First-principles data

r2SCAN meta-GGA run on rhombohedral Ag3NSeO3 in R3c finished: unit cell volume (hexagonal axes) = 716.6 Å³, number of atoms in the cell = 48
r2SCAN+rVV10 run on trigonal Pt4S3Se3Te2 in P3m1 finished: unit cell volume = 265.3 Å³, number of atoms in the cell = 12, volume per atom = 22.11 Å³
rev-vdW-DF2 run on rhombohedral SnZnS2 in R3m finished: cell volume (hexagonal axes, 12 atoms) = 296.5 Å³, volume per atom = 24.71 Å³
GAM run on tetragonal Ag2ZnPbO4 in I-4 (remark: doubtful: it relaxed to a cell whose proportions differ from the given one's by over 8%) finished: cell volume = 273.4 Å³, number of atoms in the cell = 16
PET-OMat-S+D3(BJ) (machine-learned potential) run on Cu2H2OS in Pm (remark: doubtful: it relaxed to a cell whose proportions differ from the given one's by over 8%) finished: cell volume V (6 atoms) = 64.01 Å³, volume per atom = 10.67 Å³
r2SCAN meta-GGA run on monoclinic CoNi3Cu6 in C2 finished: unit cell volume = 222.0 Å³, number of formula units Z = 2
DFT-LDA run on SnS2 in P42/nmc finished: unit cell volume (6 atoms) = 143.2 Å³
r2SCAN meta-GGA run on monoclinic BiTa3O9 in P2_1/m finished: unit cell volume (Z = 2) = 335.4 Å³